Calculated properties

When the (010) ordered Ga0.5Al0.5N surface (space group Pna21) (thickness t = 9.4 Å) is calculated with DFT-HSE06 (remark: doubtful: the run may have ended in a false, metastable or unconverged electronic or spin state), the surface electron affinity is 2.9 eV.
We ran DFT-HSE06 on the (311) surface plane of copper zinc oxide Cu2ZnO4 (space group Fd-3m) (terminated by 2 O (out of 3 O), with O beneath, from the bulk band edges) and found that its surface electron affinity is 5.0 eV.
When the (01-120) ordered Mg0.2Cd0.8S surface (space group R3m) (MgCd4S5-terminated, with MgCd4S5 beneath, from the bulk band edges) is calculated with DFT-HSE06, the surface electron affinity is 4.2 eV.
When the (111) surface plane of barium calcium iron fluoride BaCaFeF7 (space group P2/c) (F-terminated, with 3 F beneath, from the bulk band edges) is calculated with DFT-HSE06, the surface electron affinity is 4.0 eV.
We ran r2SCAN+rVV10 on the (010) surface of Ca2SnS4 (space group Pnma) (ending in half a plane of Ca over S, from the bulk band edges) and found that its surface electron affinity is 3.3 eV.
We ran r2SCAN+U on the (110) surface plane of magnesium molybdenum oxide MgMo2O5 (space group Cmcm) (terminated by 2 O, with O beneath, from the bulk band edges) and found that its surface electron affinity is 3.2 eV.
When the (100) Cu3PSe2S2 surface (space group Pmn21) (CuPSe2-terminated, with S beneath, from the bulk band edges) is calculated with DFT-r2SCAN, the surface electron affinity is 4.8 eV.
When the (001) surface plane of lithium niobium oxide Li7Nb8O24 (space group P1) (LiO-terminated, with O beneath, from the bulk band edges) is calculated with DFT-r2SCAN, the surface electron affinity is 5.6 eV.
When the (101) Th2S3-type Ti2O3 surface (O-terminated, with O and TiO beneath, from the bulk band edges) is calculated with r2SCAN+U, the surface electron affinity is 3.8 eV.
We ran DFT-PBEsol on the (010) B4PAs2Sb surface (space group Cm) (thickness t = 3.4 Å) and found that its surface electron affinity is 4.3 eV.
We ran DFT-HSE06 on the (20-1) Ag2In2Te3S surface (space group C2) (Te-terminated, with In beneath, from the bulk band edges) and found that its surface electron affinity is 4.5 eV.
We ran r2SCAN+U on the (110) surface of LiMn2O4 (space group C2/m) (ending in Mn over Li, from the bulk band edges) and found that its surface electron affinity is 1.9 eV.
When the (010) Ga2Al2PSb3 surface (space group Cm) (thickness t = 4.2 Å) is calculated with DFT-HSE06, the surface electron affinity is 3.5 eV.
When the (010) surface plane of zinc telluride ZnTe (space group Pmmn) (thickness t = 13.2 Å) is calculated with DFT-PBEsol, the surface electron affinity is 3.5 eV. Experiment gives ZnTe (zincblende, F-43m) a surface electron affinity of 3.53 eV.
We ran HISS on the (010) ordered Rb0.5K0.5C surface (space group Pnma) (thickness t = 8.6 Å) and found that its surface electron affinity is 0.7 eV.
We ran r2SCAN+rVV10 on the (001) surface plane of niobium bromide NbBr4 (space group C2/m) (terminated by 2 Br, with Br beneath, from the bulk band edges) and found that its surface electron affinity is 5.4 eV.
When the (001) surface of SbAs3Te6 (space group P21/m) (ending in Te over As, from the bulk band edges) is calculated with DFT-HSE06, the surface electron affinity is 4.3 eV.
When the (100) surface plane of cobalt manganese oxide Co2Mn3O8 (space group Pmn21) (terminated by Mn (out of MnO), with O (out of MnO) and O beneath, from the bulk band edges) is calculated with DFT-HSE06, the surface electron affinity is 3.7 eV.
We ran DFT-r2SCAN on the (100) surface plane of barium silicide Ba2Si (space group Pnma) (Ba-terminated, with Ba and 2 Si beneath, from the bulk band edges) (remark: The ionisation energy lies outside the usual range, so it may be wrong) and found that its surface electron affinity is 1.6 eV.
When a freestanding sheet of hafnium tin selenide Hf2SnSe6 (space group P-31m) (layer count 1) is calculated with HSE06+D3, the surface electron affinity is 5.5 eV.
When the (100) Ag2AlBO4 surface (space group I-4) (thickness t = 12.0 Å) is calculated with r2SCAN+rVV10, the surface electron affinity is 4.5 eV.
When the (001) surface of MnTi2O4 (space group I41/a) (ending in 2 O over 2 Ti, from the bulk band edges) is calculated with DFT-HSE06, the surface electron affinity is 2.7 eV.
When the (10-14) surface of ilmenite-type LiNbO3 (space group R-3) (ending in O over 2 O, from the bulk band edges) is calculated with DFT-r2SCAN, the surface electron affinity is 3.5 eV. In the lab, LiNbO3 (R3c) shows a surface electron affinity of 1.5 eV.
We ran DFT-HSE06 on the (10-10) surface plane of barium strontium niobium oxide Ba3SrNb2O9 (space group P63/m) (terminated by 2 Ba (out of Ba2Nb2), with 2 O, O, O, 2 Nb (out of Ba2Nb2) and 2 O beneath, from the bulk band edges) and found that its surface electron affinity is -0.4 eV.